First-principles data

At the r2SCAN with HSE06 band edges level, O on S's site in SnS2 [Fd-3m] (in the growth that favours it most) shows a defect formation energy of the +2 charge state for EF at the valence band edge of 0.28 eV, a defect formation energy of the +1 charge state for EF at the valence band edge of 0.45 eV, a defect formation energy of the 0 charge state for EF at the valence band edge of 0.69 eV, a defect formation energy of the -1 charge state for EF at the valence band edge of 3.19 eV and a defect formation energy of the -2 charge state for EF at the valence band edge of 5.82 eV. According to r2SCAN with HSE06 band edges, a substitutional Ti impurity at the Al site in tetragonal dialuminum trisulfide (16h position, fractional coordinates 0, 0.02, 0.67, optimal growth conditions for forming this defect) has a defect formation energy of the +1 charge state for EF at the valence band edge of -0.79 eV, a defect formation energy of the 0 charge state for EF at the valence band edge of 0.49 eV and a defect formation energy of the -1 charge state for EF at the valence band edge of 3.00 eV. According to r2SCAN with HSE06 band edges, an O self-interstitial in β-trilithium tantalate [C2/c] (under the most favorable growth conditions for the defect) has a defect formation energy of the +1 charge state for EF at the valence band edge of 1.37 eV, a defect formation energy of the 0 charge state for EF at the valence band edge of 2.64 eV, a defect formation energy of the -1 charge state for EF at the valence band edge of 6.65 eV and a defect formation energy of the -2 charge state for EF at the valence band edge of 10.38 eV. According to r2SCAN+rVV10 with HSE06 band edges, a substitutional Br impurity at the Se site in Mg4TeSe3 [R3m] (3a site at x = 0, y = 0, z = 0.55, growth conditions giving the lowest defect formation energy) has a defect formation energy of the +1 charge state for EF at the valence band edge of -1.10 eV, a defect formation energy of the 0 charge state for EF at the valence band edge of 1.29 eV and a defect formation energy of the -1 charge state for EF at the valence band edge of 4.38 eV. According to r2SCAN with HSE06 band edges, Zr on La's site in LaNbO4 [I41/a] (in the growth that favours it most) (remark: further charges may be stable) has a defect formation energy of the +1 charge state for EF at the valence band edge of -3.10 eV and a defect formation energy of the 0 charge state for EF at the valence band edge of 1.54 eV. According to r2SCAN with HSE06 band edges, a substitutional Mg impurity at the La site in LaCuSe2 [P21/c] (under the most favorable growth conditions for the defect) (remark: further charges may be stable) has a defect formation energy of the +1 charge state for EF at the valence band edge of 1.44 eV and a defect formation energy of the -1 charge state for EF at the valence band edge of 1.57 eV. According to r2SCAN with HSE06 band edges, Sr on La's site in LaHPo [P-6m2] (in the growth that favours it most) (remark: further charges may be stable) has a defect formation energy of the +1 charge state for EF at the valence band edge of 0.99 eV and a defect formation energy of the -1 charge state for EF at the valence band edge of 2.69 eV. According to r2SCAN with HSE06 band edges, Ba vacancy in Ba2ZnMoO6 [Fm-3m] (in the growth that favours it most) (remark: further charges may be stable) has a defect formation energy of the +4 charge state for EF at the valence band edge of 1.47 eV, a defect formation energy of the +3 charge state for EF at the valence band edge of 1.15 eV, a defect formation energy of the +2 charge state for EF at the valence band edge of 2.04 eV, a defect formation energy of the +1 charge state for EF at the valence band edge of 3.41 eV, a defect formation energy of the 0 charge state for EF at the valence band edge of 4.67 eV and a defect formation energy of the -2 charge state for EF at the valence band edge of 6.56 eV. According to r2SCAN with HSE06 band edges, Ge vacancy in Mg2GeSe4 [Pnma] (in the growth that favours it most) (remark: further charges may be stable) has a defect formation energy of the +2 charge state for EF at the valence band edge of 0.01 eV, a defect formation energy of the +1 charge state for EF at the valence band edge of 0.92 eV, a defect formation energy of the 0 charge state for EF at the valence band edge of 2.20 eV, a defect formation energy of the -1 charge state for EF at the valence band edge of 4.43 eV, a defect formation energy of the -2 charge state for EF at the valence band edge of 6.12 eV and a defect formation energy of the -3 charge state for EF at the valence band edge of 8.05 eV. According to r2SCAN with HSE06 band edges, a substitutional Cl impurity at the Se site in RuAsSe [P21] (2a site at x = 0.35, y = 0.88, z = 0.88, growth conditions giving the lowest defect formation energy) (remark: further charges may be stable) has a defect formation energy of the +1 charge state for EF at the valence band edge of 0.11 eV and a defect formation energy of the 0 charge state for EF at the valence band edge of 1.49 eV. At the r2SCAN with HSE06 band edges level, the Cd vacancy in wurtz-stannite Ag2CdGeS4 (under the most favorable growth conditions for the defect) shows a defect formation energy of the 0 charge state for EF at the valence band edge of 1.51 eV and a defect formation energy of the -2 charge state for EF at the valence band edge of 2.77 eV. According to r2SCAN with HSE06 band edges, interstitial O in anatase TiO2 [I41/amd] (in the growth that favours it most) (remark: further charges may be stable) has a defect formation energy of the +1 charge state for EF at the valence band edge of 1.83 eV, a defect formation energy of the 0 charge state for EF at the valence band edge of 2.52 eV, a defect formation energy of the -1 charge state for EF at the valence band edge of 5.35 eV and a defect formation energy of the -2 charge state for EF at the valence band edge of 7.95 eV.